Simulation summary

PBEsol run on Ba1 O6 Sr1 Ti2 [P4/mmm, No. 123] finished: cell volume = 121.8 Å³, number of atoms in the cell = 10, volume per atom = 12.18 Å³
r²SCAN run on As3 Be4 Cs1 [P4/mmm, No. 123] finished: cell volume = 151.2 Å³, number of atoms in the cell = 8
r²SCAN run on antifluorite Na2Te finished: cell volume (12 atoms) = 385.7 Å³, volume per atom = 32.14 Å³
r2SCAN+D4 run on B2 F2 Ge1 O3 [C2/m, No. 12] finished: cell volume (32 atoms) = 381.1 Å³, volume per atom = 11.91 Å³
PBEsol run on Co1 Fe6 Ir1 Ti8 [I4/mmm, No. 139] finished: cell volume (Z = 2) = 408.3 Å³
PBEsol run on In5 Ni6 Sn1 [R32, No. 155] finished: cell volume (hexagonal axes, Z = 3) = 611.6 Å³
r²SCAN run on Ca4SeS3 [P4/mmm] finished: cell volume = 190.9 Å³, number of atoms in the cell = 8
PET-OMAD-S+D3(BJ) (machine-learned potential) run on Br1 Ga2 Sb1 [Cm, No. 8] finished: cell volume (24 atoms) = 613.8 Å³, volume per atom = 25.57 Å³
rev-vdW-DF2 run on Al1 B1 N2 [P-6m2, No. 187] finished: cell volume (4 atoms) = 49.68 Å³
GFN1-xTB (tight binding) run on GaAl2PAs2 [I-4m2] finished: cell volume = 266.2 Å³, number of formula units Z = 2
HISS run on Pt1 Ru2 [Immm, No. 71] finished: cell volume (Z = 2) = 82.12 Å³
r²SCAN run on F6 Na1 Sb1 [Fm-3m, No. 225] finished: cell volume = 575.0 Å³, number of atoms in the cell = 32
optB88-vdW run on Au1 Cs2 H5 [I4mm, No. 107] finished: cell volume = 354.8 Å³, number of formula units Z = 2
PBE0 run on ScPd [Pm-3m] finished: cell volume = 35.94 Å³, number of formula units Z = 1, volume per atom = 17.97 Å³
PBEsol run on tetragonal TlS [I4/mcm] finished: cell volume = 404.7 Å³, number of atoms in the cell = 16
SevenNet-0+D3(BJ) (machine-learned potential) run on Ca1 F10 Sr1 Ti2 [C2, No. 5] finished: cell volume (28 atoms) = 442.4 Å³
r²SCAN run on Al2 Rh3 Sc1 [P-3m1, No. 164] finished: cell volume (12 atoms) = 171.0 Å³, volume per atom = 14.25 Å³
LDA run on Al1 La2 Mg1 [Fm-3m, No. 225] finished: cell volume = 430.3 Å³, number of atoms in the cell = 16
MS1 run on C1 In2 S1 [P-4m2, No. 115] finished: cell volume = 84.04 Å³, number of atoms in the cell = 4
HSE06 run on AuHfTiO5 [Pbcn] finished: cell volume = 810.9 Å³, number of formula units Z = 8
PBE run on W7Mo [P-4m2] finished: cell volume = 130.9 Å³, number of formula units Z = 1
r²SCAN run on Mg1 Mn1 Pd14 [P4/mmm, No. 123] finished: cell volume = 239.4 Å³, number of atoms in the cell = 16
HSE06 run on CoCuTi2 [Imm2] finished: cell volume = 109.4 Å³, number of atoms in the cell = 8
r2SCAN+D3(BJ) run on Ga1 Sn1 Te1 [R-3m, No. 166] finished: cell volume (hexagonal axes, 18 atoms) = 579.9 Å³